compound; space group; theory; result
ZrIr2Ni; P4/mmm; PET-OMat-S (machine-learned potential); "unit-cell volume 59.84 Å³; number of atoms in the cell 4; volume per atom 14.96 Å³"
Mg3Hf3Zr; P63/m; r²SCAN; unit cell volume (Z = 2) 309.9 Å³
Mn2Fe2PdCo; P2/m; optPBE-vdW; "unit cell volume 78.09 Å³; number of atoms in the cell 6"
CoCu3; I4/mmm; MACE-MPA-0 (machine-learned potential); "volume of the unit cell 94.01 Å³; number of formula units Z 2; volume per atom 11.75 Å³"
HfTiO4; C2/m; GGA-PBEsol; "cell volume V 312.9 Å³; number of atoms in the cell 24"
ScTiRuFe; F-43m; GGA-PBEsol; unit cell volume (Z = 4) 227.0 Å³
ScTlS2; P63/mmc; PET-OMAD-S (machine-learned potential); unit-cell volume (Z = 2) 177.2 Å³
rock-salt GaTe; Fm-3m; MS2; "unit cell volume 192.3 Å³; number of formula units Z 4"
mariinskite (BeCr2O4); -; r2SCAN+rVV10; unit cell volume (Z = 4) 250.6 Å³
Sr3Bi2; P-3m1; r²SCAN; "unit-cell volume 204.3 Å³; number of formula units Z 1"
CdCN2; C2/m; r2SCAN+rVV10; volume of the unit cell (Z = 2) 104.3 Å³
Pb2ErNbO6; Fm-3m; MACE-MPA-0 (machine-learned potential); unit cell volume (40 atoms) 596.3 Å³
TiVS3; P21/m; r²SCAN; "volume of the conventional unit cell (10 atoms) 175.7 Å³; volume per atom 17.57 Å³"
Cu2CoSnS4; C2; GGA-PBE; "unit cell volume 315.5 Å³; number of atoms in the cell 16"
Zn3SiSe2F6; P-3m1; HSE06+D3; volume of the conventional unit cell (12 atoms) 203.9 Å³
BaTe4Cl6; P-1; r2SCAN+rVV10; "volume of the conventional unit cell 365.4 Å³; number of formula units Z 1"
B1 GaAs; -; GFN1-xTB (tight binding); "cell volume 157.0 Å³; number of atoms in the cell 8"
KPO3; Cmc21; r2SCAN+rVV10; "volume of the conventional unit cell (20 atoms) 313.2 Å³; volume per atom 15.66 Å³"
zinc-blende CdS; F-43m; revPBE+D3(BJ); cell volume (8 atoms) 201.3 Å³
Nb4PdIn; Cmmm; r²SCAN; unit cell volume (12 atoms) 214.2 Å³
BaSr2MgP2O; I4mm; GGA-PBEsol; "cell volume 347.8 Å³; number of atoms in the cell 14"
LaInS2; R-3m; GGA-PBE; "cell volume V (hexagonal axes) 351.4 Å³; number of formula units Z 3; volume per atom 29.28 Å³"
TaPd2Al; Cmmm; HISS+SOC; unit cell volume (8 atoms) 119.7 Å³
half-Heusler LiZnP; -; PET-OMat-S (machine-learned potential); "unit cell volume 190.1 Å³; number of atoms in the cell 12"